Q: What does HSE06+SOC give for n-type conduction in ordered In₀.₅Ga₁.₅O₃ (space group P1̄, No. 2)?
A: The Seebeck coefficient at 300 K (doping 1e+18 per cm³) is -321 μV/K, the Seebeck coefficient at 300 K (doping 1e+19 per cm³) is -141 μV/K and the Seebeck coefficient at 300 K (doping 1e+20 per cm³) is -38 μV/K.

Task: estimate the r2SCAN meta-GGA result for BiCu3Se4 (space group Pmn21).
Answer: mean phonon frequency (Bi) 80 cm-1, mean phonon frequency (Cu) 130 cm-1 and mean phonon frequency (Se) 138 cm-1

Task: estimate the r2SCAN meta-GGA result for ordered Ba₁.₅Ca₀.₅CoO₄ (space group P3̄m1, No. 164) (remark: not the ground state).
Answer: electron effective mass 2.50 m_e

Q: What does r2SCAN meta-GGA give for FeNiSi₂ (space group Cm, No. 8)?
A: The mean Bader charge (Fe) is -0.32 e, the mean Bader charge (Ni) is -0.53 e and the mean Bader charge (Si) is 0.43 e.

Task: estimate the r2SCAN meta-GGA result for the (010) surface of TaB (space group Cmcm) (another cut).
Answer: surface energy 4.10 J/m2

Q: What does r2SCAN+rVV10 give for a (111̄)-oriented ordered CuGaTe₁.₅S₀.₅ surface (space group C2, No. 5) (Cu-terminated, with Te beneath, from the bulk band edges)?
A: The surface ionization energy is 4.86 eV.

Q: What does r2SCAN meta-GGA give for YPdP (space group P6₃/mmc, No. 194) (same cell size and shape as LaPdP)?
A: The lowest optical phonon at the zone centre (negative if imaginary) is 62.73 cm⁻¹.

Task: estimate the r2SCAN with HSE06 band edges result for H in an interstitial position in Ag₂Ti₄O₉ (space group C2/m, No. 12).
Answer: emission width at 300 K (hole capture at charge 0) 0.58 eV